Formula	Symmetry	Theory	Result
Zn₃PtMg	P2₁/m, monoclinic	r²SCAN	convex hull distance ΔE_hull 79 meV per atom; energy of cohesion 2.75 eV/atom; DOS at E_F 0.22 per eV per atom; unrenormalized Sommerfeld coefficient γ_0 2.60 mJ/(mol K²); mass per unit volume 8.75 g/cc; formation energy with SOC -0.376 eV/atom
W₃Ta₅	P4/mmm, tetragonal	r²SCAN	convex hull distance ΔE_hull 2 meV per atom; energy of cohesion 8.04 eV/atom; DOS at E_F 0.86 per eV per atom; unrenormalized Sommerfeld coefficient γ_0 16.24 mJ/(mol K²); mass per unit volume 17.67 g/cc; formation energy with SOC -0.081 eV/atom
Zn₂Pd₆La₃	Im-3m, cubic	r²SCAN	convex hull distance ΔE_hull 36 meV per atom; energy of cohesion 4.36 eV/atom; DOS at E_F 0.46 per eV per atom; unrenormalized Sommerfeld coefficient γ_0 11.8 mJ/(mol K²); mass per unit volume 8.74 g/cc
GaZrLa	P4/nmm, tetragonal	r²SCAN	convex hull distance ΔE_hull 66 meV per atom; energy of cohesion 4.60 eV/atom; DOS at E_F 0.95 per eV per atom; unrenormalized Sommerfeld coefficient γ_0 6.75 mJ/(mol K²); mass per unit volume 6.30 g/cc
BiAuY₄Se₂	P2/m, monoclinic	r²SCAN+rVV10	convex hull distance ΔE_hull 79 meV per atom; energy of cohesion 5.13 eV/atom; DOS at E_F 0.49 per eV per atom; unrenormalized Sommerfeld coefficient γ_0 9.20 mJ/(mol K²); mass per unit volume 7.31 g/cc; formation energy with SOC -1.490 eV/atom
Pt₃RhLa₂Ge₄	P-4m2, tetragonal	r²SCAN	convex hull distance ΔE_hull 13 meV per atom; energy of cohesion 5.61 eV/atom; DOS at E_F 0.51 per eV per atom; unrenormalized Sommerfeld coefficient γ_0 11.9 mJ/(mol K²); mass per unit volume 10.86 g/cc; formation energy with SOC -1.014 eV/atom
La2Pd2SbAs	P-6m2	r²SCAN	convex hull distance ΔE_hull 19 meV per atom; energy of cohesion 4.89 eV/atom; DOS at E_F 0.20 per eV per atom; unrenormalized Sommerfeld coefficient γ_0 2.76 mJ/(mol K²); mass per unit volume 7.91 g/cc; formation energy with SOC -1.312 eV/atom
Sr2MgRh4Bi3	P-4m2	r²SCAN	convex hull distance ΔE_hull 62 meV per atom; energy of cohesion 3.89 eV/atom; DOS at E_F 0.61 per eV per atom; unrenormalized Sommerfeld coefficient γ_0 14.4 mJ/(mol K²); mass per unit volume 8.95 g/cc; formation energy with SOC -0.462 eV/atom